DFT results

TaMn, (110) film, roughly 13 Å in thickness, outermost Mn sites occupied by Ru
functional: HSE06
work function Φ: 5.0 eV

Ba4MgGe2N6 in Fddd
functional: r2SCAN
Ba 5p orbital occupancy per atom: 5.9
barycentre of the filled part of the Ba 5p band referenced to the valence band edge Ev: -12.15 eV
Ge 4s orbital occupancy per atom: 1.0
barycentre of the filled part of the Ge 4s band referenced to the valence band edge Ev: -10.08 eV
Ge 4p orbital occupancy per atom: 1.3
barycentre of the filled part of the Ge 4p band referenced to the valence band edge Ev: -3.30 eV

KNaAgPS4 in I-4
functional: r2SCAN
average Bader volume of K: 21.1 Å^3
average Bader volume of Na: 10.4 Å^3
average Bader volume of Ag: 23.2 Å^3
average Bader volume of P: 10.5 Å^3
average Bader volume of S: 31.1 Å^3

tetragonal V2MoGe2 in P4/mbm, No. 127
functional: r2SCAN
bulk modulus K: 176 GPa

zincblende beryllium selenide, (001) in-plane biaxial strain of +3%, no out-of-plane cell relaxation
functional: r2SCAN-L
strain-induced change in total energy: 16.43 meV per atom
avg. in-plane stress (+ = tension): 4.853 GPa

cubic Ba2ZrNbO6 in Fm-3m, No. 225
functional: r2SCAN
enthalpy of formation: -3.4 eV/atom

orthorhombic LaF3 (lanthanum fluoride) in Pnma, No. 62
functional: r2SCAN
electron effective mass m*: 46.00 mₑ

CsLiCeO3 in Cmcm
functional: r2SCAN
electric field gradient Vzz at Cs: 10.1 ×10²¹ V/m²
asymmetry parameter of the electric field gradient at Cs: 0.41
magnitude of the Cs quadrupole coupling constant: 0.837 MHz
highest Cs NQR frequency: 0.176 MHz
electric field gradient Vzz at Li: 0.144 ×10²¹ V/m²
asymmetry parameter of the electric field gradient at Li: 0.74